Ba$_{2}$YNbO$_{6}$ (BYNO) [Pn$\bar{3}$, #201] / r2SCAN + spin-orbit coupling / SOC-induced valence-band spin splitting 0.00 meV / spin-splitting parameter α of the valence band 0.00 eV Å / spin-orbit-induced spin splitting in the conduction band 0.00 meV / conduction band spin splitting parameter α$_{c}$ 0.00 eV Å
Cs$_{2}$NiRhS$_{4}$ [P2/m, #10], (1,1) superlattice / r²SCAN / V/N 22.3 Å3/atom